{"formula": "AgZnInSe₃", "sg": "Cm", "case": "start: r²SCAN, carriers: holes", "xc": "G₀W₀@r2SCAN", "single-shot GW effective mass of holes in the lightest direction [m_0]": 0.26, "assured hole density-of-states effective mass (G0W0) [m_0]": 1.26, "G₀W₀ valence-band complexity factor": 4.4, "assured Fermi surface complexity factor for holes from G0W0": 3.4}